{"formula": "NdIr2B2", "sg": "Fddd", "xc": "DFT-r2SCAN", "elastic shear modulus [GPa]": 56.9, "Young's modulus [GPa]": 156, "Poisson coefficient": 0.37, "volumetric mass density [g/cm3]": 12.2, "hydrostatic bulk modulus [GPa]": 204, "universal anisotropic index": 1.9}
{"formula": "cubic YHO", "sg": "F-43m, no. 216", "xc": "DFT-r2SCAN", "electron effective mass m_n* (density of states) [m₀]": 2.5, "effective DOS N_c (T = 300 K) [cm^-3]": 9.9e+19, "gap to the next-higher conduction band [eV]": 2.56, "m_h [m₀]": 1.6, "hole density-of-states effective mass [m₀]": 7.6, "hole effective density of states (Nv) at 300 K [cm^-3]": 5.3e+20}
{"formula": "La3RuSi3", "sg": "C2/m, no. 12", "xc": "DFT-r2SCAN", "principal component of the electric field gradient at the ruthenium site [×10²¹ V/m²]": -3.59, "η_Q(Ru)": 0.63, "unsigned quadrupole coupling constant (QCC) of Ru [MHz]": 39.9, "highest Ru NQR frequency [MHz]": 11.2}
{"formula": "SrCaAuAl", "sg": "Amm2, no. 38", "xc": "DFT-r2SCAN", "absorption cross section per particle volume (C_abs/V) for a small sphere immersed in water, 400 to 700 nm [μm²/μm³]": 41, "absorption cross section per particle volume (C_abs/V) for a small sphere immersed in water, 700 to 1350 nm [μm²/μm³]": 6.3}
{"formula": "wurtzite-derived BeSiN2", "xc": "DFT-r2SCAN", "a-axis thermal pressure coefficient at 300 K [MPa/K]": 2.4, "thermal pressure slope ∂P_th/∂T along b at 300 K [MPa/K]": 2.6, "thermal pressure coefficient along the c axis at 300 K [MPa/K]": 2.2}
{"formula": "Ta2Mo3VC3", "sg": "P3m1, no. 156", "xc": "PET-OMAD-S (machine-learned potential)", "Hill shear modulus [GPa]": 106.3, "VRH-averaged elastic modulus E [GPa]": 278.7, "c11 [GPa]": 421.5, "c12 [GPa]": 140.7, "c13 [GPa]": 163.5, "c33 [GPa]": 429.5}
{"formula": "CdMgTe (Cd fraction 0.125)/HgCdTe (Hg fraction 0.625) heterojunction, strained to CdTe (001)", "xc": "HSE06 + SOC", "conduction band step from the first layer to the second layer [eV]": -1.570, "valence band step from the second layer to the first layer [eV]": -0.860, "calculated band gap E_g of the first layer [eV]": 2.640, "calculated band gap E_g of the second layer [eV]": 0.210}
{"formula": "RbC4N5", "sg": "P2_1/c, no. 14", "case": "p-type conduction", "xc": "r2SCAN + SOC", "remark": "The holes are so heavy that they may hop rather than move in bands, which the calculation assumes", "S (600 K, doping 1e+18 cm⁻³) [μV/K]": 782, "S (600 K, doping 1e+19 cm⁻³) [μV/K]": 583, "S (600 K, doping 1e+20 cm⁻³) [μV/K]": 384, "S (600 K, doping 1e+21 cm⁻³) [μV/K]": 183}
{"formula": "Np3As4", "sg": "I-43d, no. 220", "xc": "DFT-r2SCAN", "principal component of the electric field gradient at the arsenic site [×10²¹ V/m²]": -2.82, "η_Q(As)": 0.61, "unsigned quadrupole coupling constant (QCC) of As [MHz]": 21.2, "highest As NQR frequency [MHz]": 11.2}
{"formula": "CaHf2CoNiBiSb2", "sg": "P3m1, no. 156", "case": "temperature: 300", "xc": "Boltzmann equation in PET-MAD, on a structure that the potential relaxed and DFT didn't", "average phonon thermal conductivity at 300 K from Boltzmann transport with an ML potential [W/m·K]": 2.21, "largest eigenvalue of the κ_l tensor at 300 K (MLIP + BTE) [W/m·K]": 2.90, "lattice thermal conductivity along the least conductive direction at 300 K (BTE, machine-learned potential) [W/m·K]": 0.83, "κ_L anisotropy (max/min) at 300 K from the phonon BTE with an ML potential": 3.49, "isotropic average of κ_l at 300 K in the absence of isotopic disorder (MLFF-based Boltzmann transport calculation) [W/m·K]": 2.22, "average phonon linewidth-to-frequency ratio at 300 K from the Boltzmann transport equation with a machine-learned interatomic potential [%]": 1.30}
{"formula": "CaTlTeI", "case": "Se incorporated on the I sublattice in a sheet, substitution level 1/9", "xc": "r2SCAN+D3(BJ)", "total magnetic moment per cell [μB]": 1, "largest single-site spin moment (m_max) [μB]": 0.518}
{"formula": "Sc2Se2Te", "sg": "Immm, no. 71", "xc": "PET-OMAD-S (machine-learned potential)", "minimum optical phonon frequency ω_min at the Γ point (imaginary modes negative) [cm^-1]": 45.08}
{"formula": "Na3LuCl6", "sg": "R-3, no. 148", "xc": "TASK", "hole eff. mass (directional harmonic avg.) [m₀]": 1.372}
{"formula": "KPuN2", "sg": "R-3m, no. 166", "xc": "DFT-r2SCAN", "colour parameter L*": 49, "colour parameter a*": 2, "CIE b*": -13, "CIE 1976 a,b chroma": 14}
{"formula": "Sr2Ag2TeSeF2", "sg": "P4mm", "xc": "DFT-r2SCAN", "B_0 [GPa]": 55}
{"formula": "HfTi2Sb", "sg": "P4_2/mmc, no. 131", "xc": "DFT-r2SCAN", "remark": "the magnetic order is undecided", "magnetic moment per atom [μ_B/atom]": 0.57}